First-principles data

SrScPd2Al [I-4m2] by HSE06 → unit cell volume (Z = 2) 219.4 Å³
Ba2 Co1 O9 S3 [P1̄] by r²SCAN+U → unit cell volume (Z = 2) 472.8 Å³
Cs2RbF3 [I4/mmm] by r²SCAN → unit cell volume (Z = 2) 308.2 Å³
NaCr3Fe2O8 [R-3m] by PBE+U → unit cell volume (hexagonal axes) 462.4 Å³, number of atoms in the cell 42, volume per atom 11.01 Å³
Ag1 Hf1 O4 Sc1 [Pmc2₁] by r²SCAN → unit cell volume 346.4 Å³, number of atoms in the cell 28, volume per atom 12.37 Å³
C1 Cr1 Nb1 Zr1 [P6̄m2] by r²SCAN → unit cell volume 120.2 Å³, number of atoms in the cell 8
Cd2 Ge1 Se4 [Ama2] by r²SCAN → unit cell volume (Z = 4) 787.1 Å³
ordered In₀.₂₅Ga₀.₇₅P₀.₂₅As₀.₇₅ [Pm] by r²SCAN → unit cell volume 187.3 Å³, number of atoms in the cell 8
Al3S4Cl [C2] by r²SCAN → unit cell volume (Z = 2) 363.0 Å³, volume per atom 22.69 Å³
Be2 P2 Sr1 [I4/mmm] by PBEsol → unit cell volume 163.8 Å³, number of atoms in the cell 10
Bi4 Si1 Sr4 [P4̄3n] by r²SCAN+rVV10 → unit cell volume (Z = 8) 2594 Å³
zinc-blende MgSe by PET-OMAD-S+D3(BJ) (machine-learned potential) → unit cell volume 202.2 Å³, number of formula units Z 4
Ba1 O3 Zn2 [Immm] by PBEsol → unit cell volume 156.8 Å³, number of formula units Z 2, volume per atom 13.07 Å³
Al2 Co1 La1 [Cmcm] by r²SCAN → unit cell volume (Z = 4) 304.5 Å³
Ga2 O6 Sb1 Sc1 [Pcc2] by r²SCAN → unit cell volume 253.4 Å³, number of atoms in the cell 20
Hf3 S8 Sb1 [R3̄m] by r²SCAN+rVV10 → unit cell volume (hexagonal axes, 36 atoms) 836.3 Å³, volume per atom 23.23 Å³
Au1 Cl6 In1 Li2 [R3] by PBEsol → unit cell volume (hexagonal axes) 643.9 Å³, number of atoms in the cell 30
PrDyO2(OH)2 [Pm] by r²SCAN → unit cell volume 95.76 Å³, number of atoms in the cell 8
YPtCu [Pnma] by MS2 → unit cell volume (12 atoms) 220.1 Å³, volume per atom 18.34 Å³
Ga1 O3 Sc1 [R3c] by MACE-MPA-0 (machine-learned potential) → unit cell volume (hexagonal axes, 30 atoms) 328.6 Å³
Mo3 Ta4 [C2/m] by PBEsol → unit cell volume 231.4 Å³, number of atoms in the cell 14, volume per atom 16.53 Å³
Al6 B1 N8 Y1 [P3m1] by PET-OMat-S (machine-learned potential) → unit cell volume (Z = 1) 174.7 Å³
Al2Ga2PAs3 [Pmm2] by PBEsol → unit cell volume 176.9 Å³, number of formula units Z 1
ordered Si₀.₅Sn₀.₅ [P6₃mc] by PET-MAD-S 1.6 (machine-learned potential) → unit cell volume (4 atoms) 109.6 Å³